Simulation summary

crystal  space group  case  method  result
tetragonal BiPd4BaAs2  P4/mmm  -  r2SCAN  spectral reflectance R(λ) at 450 nm 40 %; spectral reflectance R(λ) at 550 nm 53 %; spectral reflectance R(λ) at 633 nm 64 %; spectral reflectance R(λ) at 650 nm 66 %
tetragonal IrRhFeNb  I-4m2  -  r2SCAN  density of states at the Fermi level with spin-orbit coupling 0.46 per eV per atom; SOC-corrected cohesive energy 6.07 eV atom⁻¹
hexagonal RhZr6Se2  P-62m  -  r2SCAN  ΔEf -0.87 eV atom⁻¹
tetragonal GaAu  I4/mcm  -  r2SCAN  volume-normalized absorption cross section of a small nanosphere in water (400–700 nm) 14 μm²/μm³; volume-normalized absorption cross section of a small nanosphere in water (700–1350 nm) 6.1 μm²/μm³
antifluorite Li2Te  Fm-3m  biaxially strained by -0.5% in the (001) plane  HSE06  calculated E_gap 3.15 eV
rhombohedral GaAu2Sb  R3m  -  r2SCAN  Im ε_inter at ħω = 3 eV 10; Im ε_inter at ħω = 5 eV 4.0
triclinic PuKH2Br8  P-1  -  r2SCAN+rVV10 shifted to the HSE06 gap  calculated offset of the absorption onset above the band gap 0.19 eV; direct optical absorption onset E_onset at 10 μm⁻¹ 1.93 eV; direct absorption coefficient at 589 nm 13 per μm; limiting efficiency of a 0.5-micrometre-thick solar cell based on the direct absorption spectrum 25.0 %
orthorhombic IrNiY2  Amm2  -  r2SCAN  bandwidth of hyperbolic dispersion 0.00 eV; average interband ε₂ between 800 and 2500 nm 28